{"formula": "KHgNiCl6", "sg": "No. 5", "xc": "r2SCAN+U+rVV10", "site-projected magnetic moment of Hg [μB]": -0.12, "site-projected magnetic moment of Ni [μB]": 1.62}
{"formula": "C9H9Cl2N3O3S", "sg": "No. 2", "xc": "HSE06", "computed Eg [eV]": 5.00}
{"formula": "K4CuSi2O7", "sg": "No. 2", "xc": "r2SCAN+U", "volume per atom [Å³/atom]": 16.7}
{"formula": "chalcopyrite BeGeAs2", "case": "C_As center", "xc": "r2SCAN with HSE06 band edges", "acceptor ionization energy (0/-1) [eV]": 0.04, "trap depth Ec − Et (0/-1) [eV]": 1.26}
{"formula": "HfSeHBr", "sg": "No. 160", "case": "2D sheet, 2-layer-thick film", "xc": "MACE-MPA-0+D3(BJ) (machine-learned potential)", "energy of cleavage [J/m2]": 0.39}
{"formula": "Mg4ZnSe5", "sg": "No. 160", "case": "V_Mg center, site at 0 0 0.4, multiplicity 3, Wyckoff letter a", "xc": "r2SCAN+rVV10 with HSE06 band edges", "number of unpaired electrons (q = -1)": 1, "number of unpaired electrons (q = -2)": 0.00}
{"formula": "InAl3As4", "sg": "No. 6", "case": "keeping the InAl3P4 lattice", "xc": "PBEsol", "orientationally averaged effective hole mass (harmonic average) [mₑ]": 0.279}
{"formula": "CsTiBr4", "sg": "C2/c", "xc": "r2SCAN+U+rVV10", "average atomic basin volume of cesium from Bader analysis [Å3]": 39.3, "average atomic basin volume of titanium from Bader analysis [Å3]": 10.8, "average atomic basin volume of bromine from Bader analysis [Å3]": 38.2}
{"formula": "Sr2Pt2Al", "sg": "No. 15", "xc": "r2SCAN", "remark": "metallic, and in good metals electrons carry most of the heat", "Pugh's ratio B/G": 2.13, "longitudinal sound velocity [km s⁻¹]": 3.74, "transverse sound velocity [km s⁻¹]": 2.01, "mean acoustic wave velocity [km s⁻¹]": 2.24, "Debye temperature θD [K]": 232, "theoretical minimum κL [W m⁻¹ K⁻¹]": 0.52}
{"formula": "La2SnGe", "sg": "No. 11", "xc": "r2SCAN", "n(La 5d) per atom summed over filled states": 2.2, "occupied La 5d band centre relative to EF [eV]": -1.69, "n(La 4f) per atom summed over filled states": 0.1, "occupied La 4f band centre relative to EF [eV]": -1.52, "n(Sn 5s) per atom summed over filled states": 1.3, "occupied Sn 5s band centre relative to EF [eV]": -7.24}
{"formula": "CsMn(SeO4)2", "sg": "No. 12", "xc": "r2SCAN", "Weiss temperature θW [K]": -82}
{"formula": "delafossite copper aluminum oxide", "sg": "No. 166", "case": "F_O center", "xc": "r2SCAN with HSE06 band edges", "number of unpaired electrons (q = +1)": 0.00, "number of unpaired electrons (q = 0)": 1, "number of unpaired electrons (q = -1)": 0.00}
{"formula": "rutile germanium dioxide", "case": "H_i–F_O", "xc": "PBE0", "binding energy Eb for F_O[+1] + H_i[+1] ⇌ (F_O–H_i)[+2] (energy released on pairing) [eV]": -0.29}
{"formula": "K2PuCl6", "sg": "P-1", "xc": "r2SCAN+rVV10 and HSE06", "ν of the strongest IR band [cm-1]": 277, "IR intensity of the most intense mode [km/mol]": 223, "total IR intensity [km/mol]": 1015, "highest infrared-active longitudinal optical mode frequency [cm-1]": 307}
{"formula": "Pb15TiO17", "sg": "No. 25", "xc": "r2SCAN", "γ_min for Γ-point modes with ω > 50 cm⁻¹": -0.53, "Grüneisen parameter γ of the highest Γ-point mode": -0.53, "pressure coefficient dν/dP of the highest optical mode at Γ [cm⁻¹ per GPa]": -21.08, "ω_max(Γ) without LO-TO splitting [cm-1]": 801, "frequency–pressure slope of the highest-lying Raman line [cm⁻¹ per GPa]": -21.08, "bulk modulus under hydrostatic pressure [GPa]": 20}
{"formula": "AgTeI", "sg": "C2/m", "xc": "PET-OMat-S (machine-learned potential)", "remark": "without LO-TO splitting", "highest Γ-point phonon frequency [cm-1]": 158}